Simulation summary

CuMg30MnO32 (space group P4/mmm), temperature: 300
functional: Boltzmann equation in r2SCAN+U
mean width of the phonons, as a share of their frequency, at 300 K by the Boltzmann equation in r2SCAN+U: 1.11 %